Computed values

Calculations on TaNb2P3 (Fdd2) with PBEsol yield a cell volume V (48 atoms) of 744.4 Å³.

Calculations on hexagonal BaSn5 (P6/mmm) with rev-vdW-DF2 yield a unit cell volume of 189.0 Å³ and a number of atoms in the cell of 6.

With r2SCAN, we obtain for LiGaAl3As3Se2 (Imm2) a cell volume V of 458.8 Å³ and a number of formula units Z of 2.

Calculations on orthorhombic Zr2AuAg (Pmmm) with PBEsol yield a unit-cell volume (4 atoms) of 75.69 Å³.

Calculations on orthorhombic silver orthovanadate (P2_12_12) with r2SCAN yield a cell volume of 225.8 Å³ and a number of formula units Z of 2.

Calculations on tetragonal ordered Sc0.75Ga0.25N (I4/mmm) with PBEsol yield a cell volume V of 173.5 Å³ and a number of atoms in the cell of 16.

With r²SCAN+rVV10, we obtain for monoclinic La3MoS6 (P2_1/c) a unit cell volume (40 atoms) of 914.0 Å³ and a volume per atom of 22.85 Å³.

With PBE+D3(BJ), we obtain for chalcopyrite copper gallium diselenide (I-42d) a volume of the unit cell (16 atoms) of 353.0 Å³.

Calculations on tetragonal La2AgSn (P4/mmm) with r2SCAN yield a conventional cell volume (4 atoms) of 118.6 Å³.

Calculations on L11 CoPt with PET-OMat-S (machine-learned potential) yield a volume of the unit cell (hexagonal axes, Z = 3) of 81.47 Å³ and a volume per atom of 13.58 Å³.

With r²SCAN+U, we obtain for trigonal KMnNpO6 (P312) a unit cell volume (9 atoms) of 140.8 Å³.

With LDA, we obtain for rhombohedral BiSbSe2Te (R3m) a cell volume V (hexagonal axes, Z = 3) of 427.4 Å³.

Calculations on Sn5Ge11 (P3m1) with GFN1-xTB (tight binding) yield a unit cell volume of 427.0 Å³, a number of atoms in the cell of 16 and a volume per atom of 26.69 Å³.

Calculations on cubic TaBe2 (Fd-3m) with PET-OMat-S (machine-learned potential) yield a cell volume of 277.0 Å³ and a number of atoms in the cell of 24.

Calculations on tetragonal Nb6Mn4AgPd (I4/mmm) with r2SCAN yield a cell volume V of 365.3 Å³ and a number of atoms in the cell of 24.

Calculations on YSbO2F2 (P-4m2) with SevenNet-0 (machine-learned potential) yield a unit cell volume (Z = 1) of 84.07 Å³.